CrMoSe4 in P-6m2 by r2SCAN+rVV10 => volume of the unit cell (Z = 1) 122.6 Å³, volume per atom 20.44 Å³
NbReSi in P-62m by DFT (r2SCAN) => unit cell volume (9 atoms) 133.7 Å³
InLi in Fd-3m by DFT (r2SCAN) => unit cell volume (Z = 8) 318.1 Å³
PbSe4Zn3 in P-43m by HISS+SOC => unit-cell volume 211.4 Å³, number of atoms in the cell 8